Computed values

DFT (r2SCAN) run on GdSeF [P4/nmm], on the lattice of GdSF finished: largest spin moment on one atom = 6.958 μB
r2SCAN+U run on monoclinic MgNiMnF₆ [P2₁/c] finished: volume = 11.5 Å³/atom
hybrid DFT (HSE06) run on hexagonal SrTe [P6₃/mmc], 1.5 GPa finished: lowest optical phonon at the zone centre (negative if imaginary) = 84.09 cm⁻¹
DFT (r2SCAN) run on orthorhombic LaCu₃Zn₂ [Cmcm] finished: reflectance (450 nm) = 52 %, reflectance (550 nm) = 61 %, reflectance (633 nm) = 61 %, reflectance (650 nm) = 62 %
DFT (r2SCAN) run on monoclinic ScP₃O₉ [Cc] finished: elastic constant (C11) = 117 GPa, elastic constant (C12) = 27.9 GPa, elastic constant (C13) = 13.7 GPa, elastic constant (C22) = 101 GPa, elastic constant (C23) = 30.7 GPa, elastic constant (C33) = 76.2 GPa
DFT (r2SCAN) run on tetragonal Y₂CuGa₅ [I4mm] finished: field gradient Vzz (Y) = -2.35 ×10²¹ V/m², field gradient's asymmetry (Y) = 0.36, field gradient Vzz (Cu) = 3.52 ×10²¹ V/m², field gradient's asymmetry (Cu) = 0.00, quadrupole coupling size (Cu) = 18.7 MHz, highest NQR line (Cu) = 9.37 MHz
DFT-PBEsol run on rhombohedral NaScAg₂Cl₆ [R3], (0001)-plane biaxial strain: +1.5% finished: lowest optical phonon at the zone centre (negative if imaginary) = 32.32 cm⁻¹, mean electronic relative permittivity = 3.863, long-wavelength refractive index (mean over directions) = 1.966, birefringence (extraordinary less ordinary index) = -0.052
DFT (r2SCAN) run on Ruddlesden–Popper Sr3Ti2O7 [I4/mmm] finished: bulk over shear modulus = 1.66, longitudinal sound speed = 7.42 km/s, transverse sound speed = 4.29 km/s, mean sound speed = 4.76 km/s, Debye temperature = 604 K, minimum lattice thermal conductivity = 1.6 W/(m K)
r2SCAN, intrinsic part, bands filled at 300 K run on hexagonal Bi₃OSe₃ [P6₃/m] finished: spin Hall conductivity in r2SCAN with the spin along its own flow = 238 ħ/e S/cm, spin Hall conductivity in r2SCAN = 198 ħ/e S/cm
r2SCAN+rVV10 run on triclinic C₉H₈MnO₈ [P1̄] finished: elastic constant (C44) = 29.8 GPa, elastic constant (C55) = 8.8 GPa, elastic constant (C66) = 13.4 GPa, elastic constant (C14) = 4.6 GPa, elastic constant (C15) = 0.3 GPa, elastic constant (C16) = 0.5 GPa
DFT (r2SCAN) run on monoclinic ordered Ba₁.₅Sr₀.₅MgSi₂O₇ [Cm] finished: elastic constant (C11) = 164 GPa, elastic constant (C12) = 56.6 GPa, elastic constant (C13) = 61.9 GPa, elastic constant (C22) = 162 GPa, elastic constant (C23) = 61.8 GPa, elastic constant (C33) = 137 GPa
DFT (r2SCAN) run on tetragonal CaYAg [I4mm] finished: hydrostatic bulk modulus = 32.4 GPa
DFT (r2SCAN) run on Fe₇₂Ta₈B₂₀ metallic glass (at.%) (remark: a learned potential made the glass) finished: density = 8.566 g/cm³, mean coordination = 12.21, mean bond length = 2.504 Å, formation energy = 0.018 eV/atom
HSE06+BSE run on rhombohedral SrIn₂SnO₆ [R3], lattice fixed to that of CaIn₂SnO₆ finished: refractive index at 589 nm with excitons = 2.073
rev-vdW-DF2 run on orthorhombic ordered Ag₄Br₀.₅Cl₀.₅ [Amm2] finished: magnetic moment = 0.00 μB/atom
HSE06+D3(BJ) run on trigonal ZrSn₂S₃Se₃ [P3m1], (0001)-plane biaxial strain: +1% finished: lowest optical phonon at the zone centre (negative if imaginary) = 25.04 cm⁻¹
DFT (r2SCAN) run on MgPt4ZnGa2 [R-3m] finished: states at Fermi level with spin-orbit coupling = 0.43 per eV per atom
DFT (r2SCAN) run on orthorhombic Y₃Pd₃InAl₂ [Amm2] finished: electrons per atom (filled shells, Y 4d) = 2.0, band centre from the Fermi level (filled shells, Y 4d) = -2.30 eV, electrons per atom (filled shells, Pd 4d) = 9.3, band centre from the Fermi level (filled shells, Pd 4d) = -3.60 eV, electrons per atom (filled shells, In 5s) = 1.1, band centre from the Fermi level (filled shells, In 5s) = -5.88 eV
DFT (r2SCAN) run on cubic CrIr₃ [Pm3̄m] finished: magnetic moment = 0.33 μB/atom
DFT (r2SCAN) run on cubic La₃BiO₆ [Ia3̄] finished: bulk modulus = 118 GPa
DFT (r2SCAN) run on tetragonal Zr₂MoGa [P4/mmm] finished: quadrupole coupling size (Mo) = 3.81 MHz, highest NQR line (Mo) = 1.14 MHz, field gradient Vzz (Ga) = -3.27 ×10²¹ V/m², field gradient's asymmetry (Ga) = 0.00, quadrupole coupling size (Ga) = 13.5 MHz, highest NQR line (Ga) = 6.76 MHz
DFT (r2SCAN) run on monoclinic Pt₂AlSn [P2₁/m] finished: states at the Fermi level per eV per atom of its element (Pt 5d) = 0.18, states at the Fermi level per eV per atom of its element (Al 3p) = 0.26, states at the Fermi level per eV per atom of its element (Sn 5s) = 0.066, states at the Fermi level per eV per atom of its element (Sn 5p) = 0.38
r2SCAN+rVV10 run on La2AgSb [P4/mmm], 121Sb Mössbauer spectrum finished: isomer shift against InSb (Sb) = 0.99 mm/s, quadrupole coupling (Sb) = 3.45 mm/s, field gradient Vzz (Sb) = -7.87 ×10²¹ V/m², field gradient's asymmetry (Sb) = 0.00
HSE06+SOC run on cubic ordered Cd₀.₇₅Zn₀.₂₅Se [P4̄3m], conduction electrons finished: Seebeck coefficient at 600 K (doping 1e+18 per cm³) = -314 μV/K, Seebeck coefficient at 600 K (doping 1e+19 per cm³) = -138 μV/K